{"formula": "La2Si4CN6", "sg": "Pnma", "xc": "r2SCAN", "electron m* (∥ b) [m0]": 0.74, "electron effective mass along the a axis [m0]": 1.7, "conduction-band effective mass along c [m0]": 4.5}